Calculated properties

Formula & Space group & Method & Result \\
\hline
Sn$_{7}$Ge$_{6}$Pb$_{3}$ & #6 & r²SCAN & unit cell volume 504.2 Å³; number of formula units Z 1; volume per atom 31.52 Å³ \\
Cu2GeS3 & Imm2 & r²SCAN & unit cell volume (Z = 2) 219.4 Å³ \\
Tm$_{2}$Os$_{2}$FeSi$_{10}$ & #127 & GGA-PBE & unit cell volume (Z = 2) 466.8 Å³ \\
NaTl2CrCl6 & P-3m1 & GGA-PBEsol & unit cell volume 277.4 Å³; number of formula units Z 1 \\